DFT results

- AlBaGe (P-6m2): r2SCAN unit cell volume 85.41 Å³, number of formula units Z 1
- Se (R-3): r2SCAN+rVV10 unit cell volume (hexagonal axes, 18 atoms) 489.4 Å³
- ReTe₂ (Pa-3): CHGNet 0.3.0 (machine-learned potential) unit cell volume (12 atoms) 283.4 Å³, volume per atom 23.62 Å³
- Cu₂HgLaZn (F222): PET-OMat-S (machine-learned potential) unit cell volume (20 atoms) 400.1 Å³
- Mg₄NSb₂ (I4/mmm): r2SCAN unit cell volume (14 atoms) 270.6 Å³
- BCu₂InSe₂Te₂ (P1): HSEsol unit cell volume 180.1 Å³, number of formula units Z 1, volume per atom 22.51 Å³
- GeMoTi (P3m1): PET-OMat-S (machine-learned potential) unit cell volume 50.27 Å³, number of formula units Z 1
- Cl₄CoCs (I4₁/a): r2SCAN+U unit cell volume (Z = 4) 820.8 Å³
- AgAl₂CuTe₄ (I-4): r2SCAN+rVV10 unit cell volume (16 atoms) 457.3 Å³, volume per atom 28.58 Å³
- CuInPd₂ (I4/mmm): r2SCAN unit cell volume (8 atoms) 121.8 Å³
- Ag₂Al₂CdInSc₂ (Cmmm): r2SCAN unit cell volume (16 atoms) 308.1 Å³
- H₆IrNaRa (F-43m): r2SCAN+rVV10+SOC unit cell volume (Z = 4) 495.8 Å³
- STe₂ (Fmm2): rev-vdW-DF2 unit cell volume 365.9 Å³, number of formula units Z 4
- CaGe₃Sb₃Te (P4/mmm): r2SCAN unit cell volume 215.9 Å³, number of formula units Z 1
- LiRuY₂ (Fm-3m): PBEsol+SOC unit cell volume (Z = 4) 323.6 Å³, volume per atom 20.22 Å³
- CuAu-ordered GaP₀.₅As₀.₅: r2SCAN unit cell volume (4 atoms) 85.91 Å³
- Ba₂Cu₄Ge₃Sn (P-4m2): r2SCAN unit cell volume 207.7 Å³, number of formula units Z 1, volume per atom 20.77 Å³
- W3Mo3SnGe (R3): PBEsol unit cell volume (hexagonal axes) 376.1 Å³, number of formula units Z 3
- ordered W₀.₅Mo₀.₅O₂ (P-6m2): PBE+D3(BJ) unit cell volume 68.92 Å³, number of atoms in the cell 6
- ordered In₀.₈Ga₀.₂As (R3m): PBEsol unit cell volume (hexagonal axes, 30 atoms) 814.4 Å³
- BPd₃Yb (Pm-3m): PBEsol (remark: doubtful) unit cell volume 74.28 Å³, number of formula units Z 1
- GaIn₂PtZr₄ (I4mm): PET-MAD-S 1.6 (machine-learned potential) unit cell volume 648.0 Å³, number of formula units Z 4
- Nd2O2Te (P-3m1): MACE-MPA-0 (machine-learned potential) unit cell volume 107.0 Å³, number of formula units Z 1, volume per atom 21.41 Å³
- CdIn₂S₄ (I4/m): mBEEF unit cell volume (14 atoms) 387.7 Å³